{"compound": "molybdenum phosphide (MoP2)", "space_group": "Cmc21", "system": "ε_[100] = -0.5%, uniaxial", "method": "PET-OMat-S (machine-learned potential)", "lowest optical phonon frequency at Γ (imaginary shown as negative) [1/cm]": 180.9}
{"compound": "Cr-Al compound CrAl4", "space_group": "Im-3m", "method": "GAM", "lowest optical phonon frequency at Γ (imaginary shown as negative) [1/cm]": -126.8}
{"compound": "niobium tungsten vanadium carbide (NbWVC3)", "space_group": "Cm", "method": "DFT (PBEsol)", "lowest optical phonon frequency at Γ (imaginary shown as negative) [1/cm]": 181.4, "dimensionless electron–phonon coupling λ_el-ph": 0.784, "300 K electron mean free path [nm]": 2.366}
{"compound": "BeS", "space_group": "P-3m1", "system": "-2% biaxial strain in the (0001) plane", "method": "HSE06+D3", "lowest optical phonon frequency at Γ (imaginary shown as negative) [1/cm]": 174.6}
{"compound": "MgCa3PAsI2", "space_group": "Pm", "method": "DFT (PBEsol)", "lowest optical phonon frequency at Γ (imaginary shown as negative) [1/cm]": 50.91, "mean electronic dielectric constant ε_∞": 6.549, "n_avg (long-wavelength limit, mean over directions)": 2.559}
{"compound": "potassium sodium phosphide (KNa2P)", "space_group": "Pmmn", "system": "+1.5% equibiaxial strain in (001)", "method": "DFT (r2SCAN)", "lowest optical phonon frequency at Γ (imaginary shown as negative) [1/cm]": 52.64}
{"compound": "Ga5In2N6Sb", "space_group": "R3m", "method": "DFT (PBEsol)", "lowest optical phonon frequency at Γ (imaginary shown as negative) [1/cm]": 19.13}
{"compound": "stannite InZn2CuS4", "space_group": "I-42m", "system": "[110] axis strained by +2.4%, remaining dimensions unchanged", "method": "DFT (r2SCAN)", "lowest optical phonon frequency at Γ (imaginary shown as negative) [1/cm]": 82.54}
{"compound": "Hf-Ti-In compound HfTiIn", "space_group": "P4/nmm", "method": "hybrid DFT (HSE06)", "lowest optical phonon frequency at Γ (imaginary shown as negative) [1/cm]": -33.31}
{"compound": "Ru-In compound RuIn3", "space_group": "P42/mnm", "system": "+2% equibiaxial strain in (110), other strain components zero", "method": "PET-OMAD-S+D3(BJ) (machine-learned potential)", "lowest optical phonon frequency at Γ (imaginary shown as negative) [1/cm]": 49.74}
{"compound": "SeS", "space_group": "P1", "system": "+1.5% equibiaxial strain in (010)", "method": "rVV10", "remark": "doubtful: it relaxed to a cell whose proportions differ from the given one's by over 8%", "lowest optical phonon frequency at Γ (imaginary shown as negative) [1/cm]": 70.50}
{"compound": "laitakarite (Bi4Se3)", "space_group": "R-3m", "method": "r2SCAN+rVV10", "lowest optical phonon frequency at Γ (imaginary shown as negative) [1/cm]": 23.55}
{"compound": "scandium aluminum nitride (ScAl4N5)", "space_group": "I-4m2", "method": "DFT (PBEsol)", "lowest optical phonon frequency at Γ (imaginary shown as negative) [1/cm]": 142.8, "orientation-averaged phonon thermal conductivity at 300 K [W/(m K)]": 94.68, "phonon thermal conductivity perpendicular to the c-axis at 300 K [W/(m K)]": 121.2, "κ_l,avg (300 K, no isotope scattering) [W/(m K)]": 94.77}
{"compound": "barium lutetium oxide (Ba3Lu4O9)", "space_group": "R32", "method": "r2SCAN+D3(BJ)", "lowest optical phonon frequency at Γ (imaginary shown as negative) [1/cm]": 27.91, "mean electronic dielectric constant ε_∞": 4.037, "n_avg (long-wavelength limit, mean over directions)": 2.009, "extraordinary minus ordinary refractive index": 0.043}
{"compound": "Nb-V-Sn compound Nb3VSn2", "space_group": "Amm2", "method": "DFT (r2SCAN)", "lowest optical phonon frequency at Γ (imaginary shown as negative) [1/cm]": 104.5}
{"compound": "Ta-Zr-Cr-Mo compound TaZrCrMo3", "space_group": "R3m", "method": "PET-OMat-S (machine-learned potential)", "lowest optical phonon frequency at Γ (imaginary shown as negative) [1/cm]": 122.0}
{"compound": "In2TeS4", "space_group": "C2/m", "system": "-2.25% equibiaxial strain in (001)", "method": "r2SCAN+D3(BJ)", "lowest optical phonon frequency at Γ (imaginary shown as negative) [1/cm]": -30.86}
{"compound": "B8 BaO", "system": "+1% equibiaxial strain in (10-10)", "method": "AM05", "lowest optical phonon frequency at Γ (imaginary shown as negative) [1/cm]": 79.23}
{"compound": "A15 V3Ge", "space_group": "Pm-3n", "method": "hybrid DFT (HSE06)", "lowest optical phonon frequency at Γ (imaginary shown as negative) [1/cm]": 135.5}
{"compound": "niobium indium oxide (NbInO2)", "space_group": "R-3m", "system": "using the VInO2 cell parameters", "method": "MACE-MPA-0 (machine-learned potential)", "lowest optical phonon frequency at Γ (imaginary shown as negative) [1/cm]": 48.88}
{"compound": "Pt-Pd compound Pt2Pd3", "space_group": "I4/mmm", "system": "+1% equibiaxial strain in (110)", "method": "DFT (r2SCAN)", "lowest optical phonon frequency at Γ (imaginary shown as negative) [1/cm]": 58.09}
{"compound": "Cd7Se5Te2", "space_group": "R-3m", "method": "PET-MAD-S 1.6 (machine-learned potential)", "lowest optical phonon frequency at Γ (imaginary shown as negative) [1/cm]": 27.63}
{"compound": "CaMgSbH", "space_group": "P4/nmm", "system": "on the lattice of CaMgBiH", "method": "DFT (r2SCAN)", "lowest optical phonon frequency at Γ (imaginary shown as negative) [1/cm]": 71.47}
{"compound": "AgGeSb", "space_group": "P63mc", "system": "on the lattice of NaGeSb", "method": "DFT (PBEsol)", "lowest optical phonon frequency at Γ (imaginary shown as negative) [1/cm]": -31.11}
{"compound": "Na3HgF6", "space_group": "R3", "method": "SevenNet-l3i5 (machine-learned potential)", "lowest optical phonon frequency at Γ (imaginary shown as negative) [1/cm]": 113.5}
{"compound": "Sr-Zn-Tl compound Sr4ZnTl", "space_group": "P4/mmm", "method": "MACE-MPA-0 (machine-learned potential)", "lowest optical phonon frequency at Γ (imaginary shown as negative) [1/cm]": 32.13}
{"compound": "Rh2Ni2Mg3In", "space_group": "Fmmm", "system": "+3% biaxial strain in the (100) plane", "method": "hybrid DFT (HSE06)", "lowest optical phonon frequency at Γ (imaginary shown as negative) [1/cm]": 76.61}
{"compound": "tungsten vanadium carbide (W2VC3)", "space_group": "Cm", "method": "DFT (PBEsol)", "lowest optical phonon frequency at Γ (imaginary shown as negative) [1/cm]": 179.9, "dimensionless electron–phonon coupling λ_el-ph": 0.441, "300 K electron mean free path [nm]": 4.880}
{"compound": "Cd2Be4S5Se", "space_group": "R3m", "method": "PBE0", "lowest optical phonon frequency at Γ (imaginary shown as negative) [1/cm]": 36.58}
{"compound": "CdZn4S4Te", "space_group": "R3m", "method": "Stillinger-Weber (force field)", "lowest optical phonon frequency at Γ (imaginary shown as negative) [1/cm]": 45.06}
{"compound": "In2Cu2IrPdZr2", "space_group": "P-4m2", "method": "MACE-MPA-0 (machine-learned potential)", "lowest optical phonon frequency at Γ (imaginary shown as negative) [1/cm]": -29.04}
{"compound": "2H-NbS2", "system": "-1.2% equibiaxial strain in (0001)", "method": "BEEF-vdW", "lowest optical phonon frequency at Γ (imaginary shown as negative) [1/cm]": 16.63}